Simulation summary

## bixbyite Y2O3, pair made of a missing oxygen atom and zirconium at the yttrium position
hybrid DFT (HSE06) results
binding energy of the complex (Zr_Y^+ + V_O^2+ -> (Zr_Y-V_O)^3+, positive if bound): -0.47 eV
binding energy of the complex (Zr_Y^+ + V_O^+ -> (Zr_Y-V_O)^2+, positive if bound): -0.28 eV
binding energy of the complex (Zr_Y^+ + V_O^0 -> (Zr_Y-V_O)^+, positive if bound): 0.15 eV
binding energy of the complex (Zr_Y^0 + V_O^0 -> (Zr_Y-V_O)^0, positive if bound): 0.33 eV
binding energy of the complex (Zr_Y^- + V_O^0 -> (Zr_Y-V_O)^-, positive if bound): 0.36 eV
binding energy of the complex (Zr_Y^- + V_O^- -> (Zr_Y-V_O)^2-, positive if bound): 0.17 eV